Calculated properties

[PBEsol+DMFT] Re2TiS4Se2 in #156, 1 GPa: Sommerfeld coefficient γ = 14.229 mJ/(mol K²)
[PBEsol+DMFT] ScRhPtZn intermetallic in #216, (1 1 0) slab, 4.4 Å thick: Sommerfeld coefficient γ = 3.040 mJ/(mol K²)
[r²SCAN] SrAg6Zn2 intermetallic in #123: formation energy relative to the convex hull = 46 meV atom⁻¹, E_coh = 2.55 eV/atom, DOS at EF = 0.34 per eV per atom, unrenormalized Sommerfeld coefficient γ0 = 7.29 mJ/(mol K²), mass per unit volume = 8.23 g/cm^3
[PET-OMAD-S (machine-learned potential)] strontium bismuth iodide Sr2BiI in #166: entropy (298.15 K) = 211.08 J/(mol K)
[r²SCAN] CeAsS in Pnma: formation energy relative to the convex hull = 0.0 meV atom⁻¹, E_coh = 5.09 eV/atom, DOS at EF = 0.21 per eV per atom, unrenormalized Sommerfeld coefficient γ0 = 1.47 mJ/(mol K²), mass per unit volume = 5.94 g/cm^3
[r²SCAN] hexagonal MoP: Cp at 300 K = 43.0 J/(mol K), specific heat capacity at 300 K = 0.339 J/(g K), electronic specific heat Cel = 0.6 J/(mol K)
[r²SCAN] La3Cu4Sn4 intermetallic in #71: formation energy relative to the convex hull = 7 meV atom⁻¹, E_coh = 4.26 eV/atom, DOS at EF = 0.25 per eV per atom, unrenormalized Sommerfeld coefficient γ0 = 6.5 mJ/(mol K²), mass per unit volume = 7.55 g/cm^3, DFT+SOC formation energy = -0.586 eV/atom
[r²SCAN+U+rVV10] ordered MnI1.5Br1.5 in #6: formation energy relative to the convex hull = 189 meV atom⁻¹, DOS at EF = 0.37 per eV per atom, unrenormalized Sommerfeld coefficient γ0 = 3.48 mJ/(mol K²), mass per unit volume = 4.77 g/cm^3, DFT+SOC formation energy = -0.679 eV/atom